Computed values

According to r²SCAN+rVV10, a neutral Mn vacancy in C4H20MnN4Te2 in C2/c (Mn-rich) has a formation energy before relaxation of 4.77 eV and a ΔM_tot of 3 μ_B.

At the r2SCAN meta-GGA level, a neutral titanium-site vacancy (VTi) in cubic N3OTi4 in Pm-3m (Ti-rich growth conditions, 3c site at fractional coordinates (0, 0.5, 0.5)) shows a formation energy before relaxation of 2.09 eV and a ΔM_tot of 0.0 μ_B.

At the r2SCAN meta-GGA level, a neutral barium-site vacancy (VBa) in monoclinic Au3Ba8Rh2 in C2/m (4i, frac. coords. 0.37 0 0.28, μ_Ba at the Ba-rich limit) shows a formation energy before relaxation of 2.04 eV.

According to r2SCAN meta-GGA, a neutral selenium-site vacancy (VSe) in tetragonal Pd5SeZn in P4/mmm (selenium chemical potential at its upper limit) has a formation energy before relaxation of 2.98 eV and a ΔM_tot of 0.0 μ_B.